Simulation summary

Calculations on Mg2Os2P in P4/mbm with DFT (PBEsol) yield a unit cell volume of 159.6 Å³, a number of atoms in the cell of 10 and a volume per atom of 15.96 Å³.
Calculations on Ag3PTe4 in Pmn21 with r²SCAN+rVV10 yield a unit cell volume (16 atoms) of 475.2 Å³ and a volume per atom of 29.70 Å³.
Calculations on Mo2WV2 in R-3m, rhombohedral with r²SCAN+SOC yield a unit cell volume (hexagonal axes, Z = 3) of 219.9 Å³.
With r²SCAN+U, we obtain for TiScCuO4 in C2/m, monoclinic a cell volume V of 387.5 Å³ and a number of atoms in the cell of 28.
With DFT (PBEsol), we obtain for Sn4Ti5Hf in P4/m, tetragonal a unit cell volume of 192.5 Å³ and a number of atoms in the cell of 10.
Calculations on GaPSe4 in P-42c, tetragonal with PBEsol+D3(BJ) (remark: doubtful: it relaxed to a cell whose proportions differ from the given one's by over 8%) yield a unit cell volume of 300.9 Å³, a number of formula units Z of 2 and a volume per atom of 25.08 Å³.
With PET-OMAD-S+D3(BJ) (machine-learned potential), we obtain for CSe2 in Pbcn, orthorhombic a volume of the conventional unit cell (Z = 4) of 296.7 Å³.
With r²SCAN-L, we obtain for Co2CrGe in Fm-3m, cubic a volume of the unit cell (Z = 4) of 186.1 Å³.
Calculations on ZnSrAs2 in P21/m, monoclinic with r²SCAN+rVV10 yield a unit cell volume of 181.9 Å³ and a number of formula units Z of 2.
Calculations on ZnMgO2 in C2/m, monoclinic with MACE-MPA-0+D3(BJ) (machine-learned potential) yield a cell volume V of 154.3 Å³ and a number of atoms in the cell of 16.
Calculations on Pt2B in P63/mmc, hexagonal with HSE06 hybrid DFT yield a cell volume of 75.91 Å³, a number of atoms in the cell of 6 and a volume per atom of 12.65 Å³.
With TM, we obtain for YNaO2 in P63/mmc, hexagonal a volume of the unit cell (Z = 2) of 111.4 Å³ and a volume per atom of 13.93 Å³.
Calculations on BiTe in P-3m1 with rev-vdW-DF2 yield a volume of the conventional unit cell of 418.6 Å³ and a number of formula units Z of 6.
With r2SCAN meta-GGA, we obtain for SnSr2F8 in C2/m, monoclinic a unit-cell volume of 347.6 Å³ and a number of atoms in the cell of 22.
Calculations on Pt5MnTa4 in P4/mmm, tetragonal with r2SCAN meta-GGA yield a volume of the unit cell (10 atoms) of 158.5 Å³.
Calculations on Al2Cu6Nb3Ti in P-3m1, trigonal with PET-OMat-S (machine-learned potential) yield a cell volume V (12 atoms) of 173.7 Å³.
Calculations on InGeO in P42/mcm, tetragonal with r2SCAN meta-GGA yield a unit cell volume of 1467 Å³ and a number of formula units Z of 24.
Calculations on Ba3P2F4 in P4/mmm with r2SCAN meta-GGA yield a volume of the conventional unit cell (18 atoms) of 425.0 Å³.
Calculations on MgLi5Ge2 in Pmmn, orthorhombic with DFT (PBE) yield a unit cell volume (16 atoms) of 285.1 Å³.
With r²SCAN+rVV10, we obtain for BiB3O6 in C2, monoclinic a cell volume V of 216.8 Å³ and a number of formula units Z of 2.
With DFT (PBEsol), we obtain for MoW4Ta2 in R-3m, rhombohedral a cell volume (hexagonal axes, 21 atoms) of 338.1 Å³.
With PET-OMat-S (machine-learned potential), we obtain for VBiSe4 in Cm, monoclinic a unit cell volume (12 atoms) of 316.5 Å³.
Calculations on Cr4ZrHf in P-3m1, trigonal with MACE-MPA-0 (machine-learned potential) yield a conventional cell volume of 182.3 Å³, a number of formula units Z of 2 and a volume per atom of 15.19 Å³.
Calculations on ThSi2-type YSi2 with PET-OMat-S (machine-learned potential) yield a unit cell volume of 231.4 Å³, a number of atoms in the cell of 12 and a volume per atom of 19.28 Å³.